formula, symmetry, system, method, remark, result
orthorhombic Sr₂Si, -, nitrogen-on-silicon substitution (N(Si)), r2SCAN with HSE06 band edges, -, zero-phonon line energy E_ZPL for capture of a hole by the defect with charge 0 0.64 eV; Franck-Condon shift d_FC for capture of a hole by a center of charge 0 0.26 eV; average vibrational quantum for hole capture by a center of charge 0 26 meV; lower bound on the Huang–Rhys factor S for hole capture in charge state 0 10.1; classical energy barrier for hole capture by multiphonon emission at charge 0 0.14 eV; PL peak position for radiative hole capture by the 0 charge state 0.38 eV
Cu₃P₄S₃Br₃, Pnma, "oxygen-on-bromine substitution (O(Br)), Wyckoff position 8d at (0.2, 0.05, 0.84)", r2SCAN with HSE06 band edges, -, "E_ZPL (electron capture, initial charge 0) 1.44 eV; lattice reorganization energy λ (e⁻ capture, initial q = 0) 0.30 eV; average phonon energy ⟨ħω⟩ for electron trapping at a defect of charge 0 25 meV; classical barrier height E_b for radiationless electron capture at defect charge 0 1.07 eV; luminescence band maximum for radiative capture of an electron by the defect with charge 0 1.14 eV; emission FWHM at room temperature for electron capture in charge state 0 0.30 eV"
BeCdGe₂P₄, I4̄, germanium on the beryllium site (Ge(Be)), r2SCAN with HSE06 band edges, further charges may be stable, zero-phonon line energy E_ZPL for capture of a hole by the defect with charge +1 0.95 eV; Franck-Condon shift d_FC for capture of a hole by a center of charge +1 0.28 eV; average vibrational quantum for hole capture by a center of charge +1 33 meV; lower bound on the Huang–Rhys factor S for hole capture in charge state +1 8.3; classical energy barrier for hole capture by multiphonon emission at charge +1 0.41 eV; PL peak position for radiative hole capture by the +1 charge state 0.68 eV
BaYAgSe₃, Cmcm, zirconium-on-yttrium substitution (Zr(Y)), r2SCAN+rVV10 with HSE06 band edges, further charges may be stable, zero-phonon line energy E_ZPL for capture of a hole by the defect with charge 0 1.42 eV; Franck-Condon shift d_FC for capture of a hole by a center of charge 0 0.33 eV; average vibrational quantum for hole capture by a center of charge 0 18 meV; lower bound on the Huang–Rhys factor S for hole capture in charge state 0 18.0; classical energy barrier for hole capture by multiphonon emission at charge 0 0.88 eV; PL peak position for radiative hole capture by the 0 charge state 1.08 eV
anatase TiO2, I41/amd, Se on O's site, r2SCAN with HSE06 band edges, further charges may be stable, zero-phonon line energy E_ZPL for capture of a hole by the defect with charge +2 1.90 eV; Franck-Condon shift d_FC for capture of a hole by a center of charge +2 1.10 eV; PL peak position for radiative hole capture by the +2 charge state 0.80 eV; PL band width W(300 K) for hole capture by the +2 state 0.63 eV
Cu₂CdSiSe₄, Pmn2₁, silicon on the copper site (Si(Cu)), r2SCAN with HSE06 band edges, further charges may be stable, "E_ZPL (electron capture, initial charge +3) 1.22 eV; lattice reorganization energy λ (e⁻ capture, initial q = +3) 0.47 eV; average phonon energy ⟨ħω⟩ for electron trapping at a defect of charge +3 23 meV; lower limit on the Huang–Rhys factor for electron capture by a center of charge +3 20.5; classical barrier height E_b for radiationless electron capture at defect charge +3 0.30 eV; luminescence band maximum for radiative capture of an electron by the defect with charge +3 0.75 eV"
Na₃BP₂, P2₁/c, hydrogen in an interstitial position (Hᵢ), r2SCAN with HSE06 band edges, -, "E_ZPL (electron capture, initial charge +1) 1.47 eV; lattice reorganization energy λ (e⁻ capture, initial q = +1) 1.12 eV"
Na2PtSe2, Cmc21, "N on Se's site, site 4a at 0 0.05 0.26", r2SCAN with HSE06 band edges, -, zero-phonon line energy E_ZPL for capture of a hole by the defect with charge -1 1.46 eV; Franck-Condon shift d_FC for capture of a hole by a center of charge -1 0.37 eV; average vibrational quantum for hole capture by a center of charge -1 26 meV; lower bound on the Huang–Rhys factor S for hole capture in charge state -1 14.6; classical energy barrier for hole capture by multiphonon emission at charge -1 0.78 eV; PL peak position for radiative hole capture by the -1 charge state 1.08 eV
Sr₃As₄, Fdd2, "silicon-on-arsenic substitution (Si(As)), on the 16b lattice site at 0.09, 0.5, 0.0", r2SCAN+rVV10 with HSE06 band edges, -, zero-phonon line energy E_ZPL for capture of a hole by the defect with charge -1 0.62 eV; Franck-Condon shift d_FC for capture of a hole by a center of charge -1 0.21 eV; average vibrational quantum for hole capture by a center of charge -1 23 meV; lower bound on the Huang–Rhys factor S for hole capture in charge state -1 9.4; classical energy barrier for hole capture by multiphonon emission at charge -1 0.20 eV; PL peak position for radiative hole capture by the -1 charge state 0.41 eV
Sr2DyNbO6, P21/c, Nb vacancy, r2SCAN with HSE06 band edges, -, zero-phonon line energy E_ZPL for capture of a hole by the defect with charge -2 2.52 eV; Franck-Condon shift d_FC for capture of a hole by a center of charge -2 1.60 eV; average vibrational quantum for hole capture by a center of charge -2 18 meV; lower bound on the Huang–Rhys factor S for hole capture in charge state -2 87.0; classical energy barrier for hole capture by multiphonon emission at charge -2 0.13 eV; PL peak position for radiative hole capture by the -2 charge state 0.92 eV
MgGeN₂, I4̄2d, germanium-site vacancy (V(Ge)), r2SCAN with HSE06 band edges, -, zero-phonon line energy E_ZPL for capture of a hole by the defect with charge 0 2.24 eV; Franck-Condon shift d_FC for capture of a hole by a center of charge 0 1.04 eV; average vibrational quantum for hole capture by a center of charge 0 40 meV; lower bound on the Huang–Rhys factor S for hole capture in charge state 0 26.1; classical energy barrier for hole capture by multiphonon emission at charge 0 0.35 eV; PL peak position for radiative hole capture by the 0 charge state 1.20 eV
HfAs8O18, C2/c, "O vacancy, site 8f at 0.05 0.46 0.15", r2SCAN with HSE06 band edges, "further charges may be stable; From another starting structure this defect rearranged the whole cell, so a lower form exists, its energies are upper limits, and its levels may be wrong", "E_ZPL (electron capture, initial charge +2) 3.75 eV; lattice reorganization energy λ (e⁻ capture, initial q = +2) 2.19 eV; luminescence band maximum for radiative capture of an electron by the defect with charge +2 1.56 eV; emission FWHM at room temperature for electron capture in charge state +2 0.88 eV"
CaAgSbTe₃, P2₁/m, tellurium interstitial (Teᵢ), r2SCAN+rVV10 with HSE06 band edges, -, "E_ZPL (electron capture, initial charge +1) 0.67 eV; lattice reorganization energy λ (e⁻ capture, initial q = +1) 0.19 eV; average phonon energy ⟨ħω⟩ for electron trapping at a defect of charge +1 15 meV; lower limit on the Huang–Rhys factor for electron capture by a center of charge +1 13.1; classical barrier height E_b for radiationless electron capture at defect charge +1 0.30 eV; luminescence band maximum for radiative capture of an electron by the defect with charge +1 0.48 eV"
zincblende CdTe, F4̄3m, tellurium on the cadmium site (Te(Cd)), hybrid DFT (HSE06), further charges may be stable, "E_ZPL (electron capture, initial charge +1) 1.08 eV; lattice reorganization energy λ (e⁻ capture, initial q = +1) 0.42 eV; average phonon energy ⟨ħω⟩ for electron trapping at a defect of charge +1 14 meV; classical barrier height E_b for radiationless electron capture at defect charge +1 0.26 eV; luminescence band maximum for radiative capture of an electron by the defect with charge +1 0.66 eV; emission FWHM at room temperature for electron capture in charge state +1 0.35 eV"
ordered ZnTe₀.₅Se₀.₅, I4̄2d, tellurium-site vacancy (V(Te)), r2SCAN+rVV10 with HSE06 band edges, -, zero-phonon line energy E_ZPL for capture of a hole by the defect with charge +1 1.47 eV; Franck-Condon shift d_FC for capture of a hole by a center of charge +1 0.99 eV; average vibrational quantum for hole capture by a center of charge +1 13 meV; lower bound on the Huang–Rhys factor S for hole capture in charge state +1 75.8; classical energy barrier for hole capture by multiphonon emission at charge +1 0.06 eV
MgSeO₄, Cmcm, magnesium interstitial (Mgᵢ), r2SCAN with HSE06 band edges, further charges may be stable, zero-phonon line energy E_ZPL for capture of a hole by the defect with charge +1 3.19 eV; Franck-Condon shift d_FC for capture of a hole by a center of charge +1 2.35 eV; average vibrational quantum for hole capture by a center of charge +1 51 meV; lower bound on the Huang–Rhys factor S for hole capture in charge state +1 46.4; classical energy barrier for hole capture by multiphonon emission at charge +1 0.08 eV
ordered In₀.₅Al₀.₅N, Pna2₁, magnesium-on-indium substitution (Mg(In)), r2SCAN with HSE06 band edges, further charges may be stable, "E_ZPL (electron capture, initial charge 0) 2.14 eV; lattice reorganization energy λ (e⁻ capture, initial q = 0) 0.55 eV; average phonon energy ⟨ħω⟩ for electron trapping at a defect of charge 0 60 meV; lower limit on the Huang–Rhys factor for electron capture by a center of charge 0 9.2; classical barrier height E_b for radiationless electron capture at defect charge 0 1.15 eV; luminescence band maximum for radiative capture of an electron by the defect with charge 0 1.59 eV"
Al₄GeO₈, C2/m, "magnesium-on-aluminum substitution (Mg(Al)), lattice site 4i, frac. coords [0.24, 0, 0.64]", r2SCAN with HSE06 band edges, further charges may be stable, "E_ZPL (electron capture, initial charge 0) 4.25 eV; lattice reorganization energy λ (e⁻ capture, initial q = 0) 1.34 eV; average phonon energy ⟨ħω⟩ for electron trapping at a defect of charge 0 73 meV; lower limit on the Huang–Rhys factor for electron capture by a center of charge 0 18.4; classical barrier height E_b for radiationless electron capture at defect charge 0 1.57 eV; luminescence band maximum for radiative capture of an electron by the defect with charge 0 2.91 eV"
melilite-type Ba₂MgSi₂O₇, -, barium-site vacancy (V(Ba)), r2SCAN with HSE06 band edges, further charges may be stable, "E_ZPL (electron capture, initial charge -1) 3.86 eV; lattice reorganization energy λ (e⁻ capture, initial q = -1) 1.29 eV; average phonon energy ⟨ħω⟩ for electron trapping at a defect of charge -1 77 meV; lower limit on the Huang–Rhys factor for electron capture by a center of charge -1 16.8; classical barrier height E_b for radiationless electron capture at defect charge -1 1.28 eV; luminescence band maximum for radiative capture of an electron by the defect with charge -1 2.57 eV"
ZnRhF₅, C2/c, dysprosium-on-zinc substitution (Dy(Zn)), r2SCAN with HSE06 band edges, further charges may be stable, zero-phonon line energy E_ZPL for capture of a hole by the defect with charge 0 2.04 eV; Franck-Condon shift d_FC for capture of a hole by a center of charge 0 0.83 eV; average vibrational quantum for hole capture by a center of charge 0 48 meV; lower bound on the Huang–Rhys factor S for hole capture in charge state 0 17.1; classical energy barrier for hole capture by multiphonon emission at charge 0 0.45 eV; PL peak position for radiative hole capture by the 0 charge state 1.21 eV
BaMo₃O₁₀, P2₁/c, "tantalum-on-molybdenum substitution (Ta(Mo)), crystallographic site 4e, x/a = 0.33, y/b = 0.65, z/c = 0.63", r2SCAN with HSE06 band edges, further charges may be stable, "E_ZPL (electron capture, initial charge 0) 2.41 eV; lattice reorganization energy λ (e⁻ capture, initial q = 0) 1.14 eV; average phonon energy ⟨ħω⟩ for electron trapping at a defect of charge 0 55 meV; lower limit on the Huang–Rhys factor for electron capture by a center of charge 0 20.7; classical barrier height E_b for radiationless electron capture at defect charge 0 0.35 eV; luminescence band maximum for radiative capture of an electron by the defect with charge 0 1.27 eV"
α-SrSiO₃, -, "aluminum-on-silicon substitution (Al(Si)), 8f site at (0.12, 0.46, 0.25)", r2SCAN with HSE06 band edges, further charges may be stable, "E_ZPL (electron capture, initial charge 0) 4.27 eV; lattice reorganization energy λ (e⁻ capture, initial q = 0) 1.45 eV; average phonon energy ⟨ħω⟩ for electron trapping at a defect of charge 0 56 meV; lower limit on the Huang–Rhys factor for electron capture by a center of charge 0 25.7; classical barrier height E_b for radiationless electron capture at defect charge 0 1.37 eV; luminescence band maximum for radiative capture of an electron by the defect with charge 0 2.82 eV"
ordered Sr₀.₅Ca₀.₅CO₃, Pmc2₁, "oxygen-site vacancy (V(O)), on the 2b lattice site at 0.5, 0.15, 0.88", r2SCAN with HSE06 band edges, -, "E_ZPL (electron capture, initial charge +1) 4.10 eV; lattice reorganization energy λ (e⁻ capture, initial q = +1) 1.80 eV; average phonon energy ⟨ħω⟩ for electron trapping at a defect of charge +1 101 meV; lower limit on the Huang–Rhys factor for electron capture by a center of charge +1 17.8; classical barrier height E_b for radiationless electron capture at defect charge +1 0.74 eV; luminescence band maximum for radiative capture of an electron by the defect with charge +1 2.31 eV"
ScPSe₃S, P1̄, zirconium-on-scandium substitution (Zr(Sc)), r2SCAN+rVV10 with HSE06 band edges, further charges may be stable, zero-phonon line energy E_ZPL for capture of a hole by the defect with charge 0 1.42 eV; Franck-Condon shift d_FC for capture of a hole by a center of charge 0 0.14 eV; PL peak position for radiative hole capture by the 0 charge state 1.28 eV; PL band width W(300 K) for hole capture by the 0 state 0.20 eV
low-BaSi₂O₅, -, "carbon-on-oxygen substitution (C(O)), Wyckoff position 4c at (0.34, 0.25, 0.04)", r2SCAN with HSE06 band edges, further charges may be stable, zero-phonon line energy E_ZPL for capture of a hole by the defect with charge -1 3.63 eV; Franck-Condon shift d_FC for capture of a hole by a center of charge -1 1.27 eV; average vibrational quantum for hole capture by a center of charge -1 71 meV; lower bound on the Huang–Rhys factor S for hole capture in charge state -1 17.9; classical energy barrier for hole capture by multiphonon emission at charge -1 1.09 eV; PL peak position for radiative hole capture by the -1 charge state 2.36 eV
CdAl₄As₄Se, R3m, "cobalt-on-aluminum substitution (Co(Al)), at (0, 0, 0.4), Wyckoff 3a", r2SCAN with HSE06 band edges, -, "E_ZPL (electron capture, initial charge 0) 1.46 eV; lattice reorganization energy λ (e⁻ capture, initial q = 0) 0.23 eV; average phonon energy ⟨ħω⟩ for electron trapping at a defect of charge 0 33 meV; lower limit on the Huang–Rhys factor for electron capture by a center of charge 0 7.0; classical barrier height E_b for radiationless electron capture at defect charge 0 1.62 eV; luminescence band maximum for radiative capture of an electron by the defect with charge 0 1.23 eV"
ZnAl₂GeN₄, I4̄2m, carbon-on-nitrogen substitution (C(N)), r2SCAN with HSE06 band edges, -, "E_ZPL (electron capture, initial charge 0) 2.33 eV; lattice reorganization energy λ (e⁻ capture, initial q = 0) 0.53 eV; average phonon energy ⟨ħω⟩ for electron trapping at a defect of charge 0 71 meV; lower limit on the Huang–Rhys factor for electron capture by a center of charge 0 7.4; classical barrier height E_b for radiationless electron capture at defect charge 0 1.55 eV; luminescence band maximum for radiative capture of an electron by the defect with charge 0 1.81 eV"
DyOF, R-3m, F vacancy, r2SCAN with HSE06 band edges, further charges may be stable, zero-phonon line energy E_ZPL for capture of a hole by the defect with charge 0 5.10 eV
CaCu2O4, I41/a, interstitial O, r2SCAN with HSE06 band edges, -, "E_ZPL (electron capture, initial charge +1) 1.52 eV; lattice reorganization energy λ (e⁻ capture, initial q = +1) 0.63 eV; luminescence band maximum for radiative capture of an electron by the defect with charge +1 0.90 eV; emission FWHM at room temperature for electron capture in charge state +1 0.48 eV"
Zn₂SiO₄-III, Pnma, aluminum-on-silicon substitution (Al(Si)), r2SCAN with HSE06 band edges, further charges may be stable, "E_ZPL (electron capture, initial charge 0) 2.78 eV; lattice reorganization energy λ (e⁻ capture, initial q = 0) 1.19 eV; average phonon energy ⟨ħω⟩ for electron trapping at a defect of charge 0 57 meV; lower limit on the Huang–Rhys factor for electron capture by a center of charge 0 21.0; classical barrier height E_b for radiationless electron capture at defect charge 0 0.53 eV; luminescence band maximum for radiative capture of an electron by the defect with charge 0 1.59 eV"
Sr₂TaN₃, Cmc2₁, nitrogen interstitial (Nᵢ), r2SCAN with HSE06 band edges, -, zero-phonon line energy E_ZPL for capture of a hole by the defect with charge -1 2.00 eV; Franck-Condon shift d_FC for capture of a hole by a center of charge -1 0.75 eV; average vibrational quantum for hole capture by a center of charge -1 76 meV; lower bound on the Huang–Rhys factor S for hole capture in charge state -1 9.8; classical energy barrier for hole capture by multiphonon emission at charge -1 0.52 eV; PL peak position for radiative hole capture by the -1 charge state 1.25 eV
K2Pb(SO4)2, R-3m, V on Pb's site, r2SCAN with HSE06 band edges, further charges may be stable, "E_ZPL (electron capture, initial charge +1) 3.37 eV; lattice reorganization energy λ (e⁻ capture, initial q = +1) 1.54 eV; average phonon energy ⟨ħω⟩ for electron trapping at a defect of charge +1 82 meV; lower limit on the Huang–Rhys factor for electron capture by a center of charge +1 18.9; luminescence band maximum for radiative capture of an electron by the defect with charge +1 1.83 eV"